Calculated properties

Calculations on gillespite-type CaCrSi<sub>4</sub>O<sub>10</sub> (absolute temperature 300 K) with r2SCAN+U yield a thermal-conductivity-weighted median phonon group velocity of 2.6 km s⁻¹.